Simulation summary

According to EAM (force field), NiFeMo2Ti12 in Cmmm has a volume of the unit cell (Z = 2) of 529.7 Å³. At the DFT-r2SCAN level, Ca6SeS5 in C2/m shows a volume of the conventional unit cell (Z = 2) of 566.3 Å³. According to DFT-r2SCAN, HfSi2Ge3N8 in C2/m has a unit cell volume of 279.4 Å³, a number of atoms in the cell of 28 and a volume per atom of 9.980 Å³. According to rev-vdW-DF2, Ta5S8 in C2/m has a cell volume (26 atoms) of 465.6 Å³. At the DFT (LDA) level, YTlSe2 in R-3m shows a cell volume V (hexagonal axes) of 320.7 Å³, a number of atoms in the cell of 12 and a volume per atom of 26.73 Å³. At the vdW-DF2 level, NiSc in Pm-3m shows a conventional cell volume of 33.40 Å³ and a number of atoms in the cell of 2. At the DFT-PBE level, PtCo3LaC in P6/mmm shows a unit cell volume of 162.0 Å³, a number of atoms in the cell of 12 and a volume per atom of 13.50 Å³. At the DFT-r2SCAN level, Al3PAs2 in P-3m1 shows a volume of the unit cell (6 atoms) of 104.7 Å³ and a volume per atom of 17.44 Å³. At the Stillinger-Weber (force field) level, CdZnTe2 in P3m1 shows a cell volume V of 124.1 Å³, a number of formula units Z of 1 and a volume per atom of 31.02 Å³. According to r²SCAN+SOC, Au3SrBaGe4As in Pmm2 has a unit cell volume (Z = 1) of 222.8 Å³ and a volume per atom of 22.28 Å³. At the rVV10 level, CdI2-type germanium diiodide in P-3m1 shows a unit cell volume of 109.3 Å³ and a number of atoms in the cell of 3. According to DFT-HSE06, RbCdP in P-6m2 has a cell volume of 91.89 Å³ and a number of atoms in the cell of 3. At the SCAN level, hexagonal lanthanum oxide shows a unit cell volume of 81.45 Å³ and a number of formula units Z of 1. At the DFT-r2SCAN level, pentatungsten trisilicide in I4/mcm shows a volume of the unit cell (Z = 4) of 457.0 Å³. At the DFT-PBEsol level, NbBiCa2O6 in Pmm2 shows a cell volume V (10 atoms) of 163.3 Å³. At the DFT-r2SCAN level, Mg4Cd2S5Se in P3m1 shows a unit cell volume (Z = 1) of 289.0 Å³ and a volume per atom of 24.08 Å³. At the MACE-MPA-0 (machine-learned potential) level, hcp cobalt in P6_3/mmc shows a cell volume of 21.73 Å³ and a number of atoms in the cell of 2. At the CHGNet 0.3.0 (machine-learned potential) level, cubic gallium nitride shows a unit-cell volume (8 atoms) of 93.31 Å³. At the DFT-HSE06 level, Y4S3O4 in Amm2 shows a unit-cell volume (Z = 2) of 369.1 Å³ and a volume per atom of 16.78 Å³. At the rVV10 level, Zn4SnSe4Te in R3m shows a unit cell volume (hexagonal axes, 30 atoms) of 811.9 Å³. According to DFT-r2SCAN, Zr2Ir3Si5 in Ibam has a cell volume V (40 atoms) of 627.2 Å³. At the rVV10 level, Mn2CaO4 marokite shows a unit-cell volume (28 atoms) of 313.6 Å³ and a volume per atom of 11.20 Å³. At the r²SCAN+rVV10 level, Zn2HgTe3 in Cc shows a unit cell volume (24 atoms) of 722.2 Å³. At the DFT-PBEsol level, MoZrCN in P-6 shows a volume of the conventional unit cell of 142.7 Å³ and a number of atoms in the cell of 12.